Simulation summary

## LaYMg2Ag4 in R-3m
r2SCAN results
nearest neighbours (Y–Ag): 2.91 Å
nearest neighbours (Mg–Ag): 2.92 Å
nearest neighbours (La–Ag): 3.18 Å

## NaEuCu2F8 in I422
r2SCAN results
nearest neighbours (Cu–F): 1.89 Å
nearest neighbours (Eu–F): 2.33 Å
nearest neighbours (Na–F): 2.40 Å

## Y2ScRhGa3Ge2 in Amm2
r2SCAN results
nearest neighbours (Rh–Ga): 2.60 Å
nearest neighbours (Ga–Ge): 2.65 Å
nearest neighbours (Sc–Rh): 2.71 Å
nearest neighbours (Y–Rh): 2.87 Å

## MnSc2S4 in Fd-3m
r2SCAN results
nearest neighbours (Mn–S): 2.42 Å
nearest neighbours (Sc–S): 2.58 Å

## Rb3Mn2PaO8 in C2
r²SCAN+U results
nearest neighbours (Mn–O): 1.65 Å
nearest neighbours (Pa–O): 2.12 Å
nearest neighbours (Rb–O): 2.74 Å

## KCu4(AsO4)3 in C2/c
r2SCAN results
nearest neighbours (As–O): 1.68 Å
nearest neighbours (Cu–O): 1.92 Å
nearest neighbours (K–O): 2.65 Å

## Ca2RhAg3 in R-3m
r2SCAN results
nearest neighbours (Ag–Ag): 2.75 Å
nearest neighbours (Rh–Ag): 2.82 Å
nearest neighbours (Ca–Rh): 3.22 Å

## LuTeI in P3m1
r²SCAN+rVV10 results
nearest neighbours (Lu–Te): 2.92 Å
nearest neighbours (Lu–I): 3.12 Å

## Ce4RuPt3 in Pmm2
r2SCAN results
nearest neighbours (Ce–Ru): 2.25 Å
nearest neighbours (Ce–Pt): 2.83 Å
nearest neighbours (Pt–Pt): 2.90 Å

## NbCr2B4 in Immm
r2SCAN results
nearest neighbours (B–B): 1.78 Å
nearest neighbours (Cr–B): 2.20 Å
nearest neighbours (Nb–B): 2.38 Å

## KCuAm2S4 in Cmcm
r2SCAN results
nearest neighbours (Cu–S): 2.30 Å
nearest neighbours (Am–S): 2.76 Å
nearest neighbours (K–S): 3.20 Å

## Na2AgSb in Cmcm
r²SCAN+rVV10 results
nearest neighbours (Ag–Sb): 2.70 Å
nearest neighbours (Na–Sb): 3.16 Å

## La2Ag4ZnAl3 in P-4m2
r2SCAN results
nearest neighbours (Ag–Al): 2.55 Å
nearest neighbours (Ag–Zn): 2.62 Å
nearest neighbours (La–Al): 3.43 Å

## Tl3PbCl5 in P41
r²SCAN+rVV10 results
nearest neighbours (Pb–Cl): 2.80 Å
nearest neighbours (Tl–Cl): 3.01 Å

## C14H14ClN in P-1
r²SCAN+rVV10 results
nearest neighbours (C–H): 1.08 Å
nearest neighbours (C–N): 1.32 Å
nearest neighbours (C–C): 1.37 Å
nearest neighbours (C–Cl): 1.74 Å

## SrYCoO4 in P1
r²SCAN+U results
nearest neighbours (Co–O): 1.87 Å
nearest neighbours (Y–O): 2.26 Å
nearest neighbours (Sr–O): 2.36 Å

## Y3Fe4GaO12 in I-42d
r²SCAN+U results
nearest neighbours (Ga–O): 1.85 Å
nearest neighbours (Fe–O): 1.87 Å
nearest neighbours (Y–O): 2.35 Å

## La2NiRh3Si4 in P-4m2
r2SCAN results
nearest neighbours (Ni–Si): 2.42 Å
nearest neighbours (Rh–Si): 2.42 Å
nearest neighbours (La–Rh): 3.20 Å

## Mg2IrIn in I-4m2
r2SCAN results
nearest neighbours (Mg–In): 2.91 Å
nearest neighbours (Mg–Ir): 2.91 Å
nearest neighbours (Mg–Mg): 2.91 Å

## SrFeF4 in I4/mcm
r²SCAN+U results
nearest neighbours (Fe–F): 1.98 Å
nearest neighbours (Sr–F): 2.50 Å

## Sc14HfTi in Amm2
r2SCAN results
nearest neighbours (Sc–Ti): 3.13 Å
nearest neighbours (Sc–Hf): 3.14 Å
nearest neighbours (Sc–Sc): 3.15 Å

## cryolite-type Na3ScF6
r2SCAN results
nearest neighbours (Sc–F): 2.01 Å
nearest neighbours (Na–F): 2.21 Å

## C2H2K2N8O5 in Pnna
r²SCAN+rVV10 results
nearest neighbours (O–H): 0.98 Å
nearest neighbours (O–N): 1.25 Å
nearest neighbours (N–N): 1.28 Å
nearest neighbours (C–N): 1.34 Å
nearest neighbours (K–O): 2.70 Å

## Fe2Rh6B in Fm-3m
r2SCAN results
nearest neighbours (Rh–B): 2.01 Å
nearest neighbours (Fe–Rh): 2.75 Å